1. IrRhNi (I4mm): r²SCAN mean atoms-in-molecules (AIM) basin volume for Ni 10.0 Å^3, mean atoms-in-molecules (AIM) basin volume for Rh 13.7 Å^3, mean atoms-in-molecules (AIM) basin volume for Ir 14.9 Å^3